Computed values

* RbAgH2I4 [I222]: HISS unit cell volume 564.7 Å³, number of formula units Z 2
* Cl₃CsMn [R3̄m, #166]: DFT-LDA (remark: not the ground state) cell volume (hexagonal axes, Z = 9) 1134 Å³, volume per atom 25.20 Å³
* rocksalt BrNa [Fm3̄m, #225]: DFT (PBE) volume of the unit cell 218.4 Å³, number of formula units Z 4, volume per atom 27.30 Å³
* Ta3W [P4/mmm]: r2SCAN meta-GGA volume of the conventional unit cell (4 atoms) 69.78 Å³, volume per atom 17.45 Å³